Simulation summary

r2SCAN predicts that BaRu2O6 (P-31m) has a cell volume of 134.5 Å³ and a number of atoms in the cell of 9.
HSE06+D3 gives Li2MgCdP2 (P-4m2) a volume of the unit cell of 103.4 Å³, a number of atoms in the cell of 6 and a volume per atom of 17.24 Å³.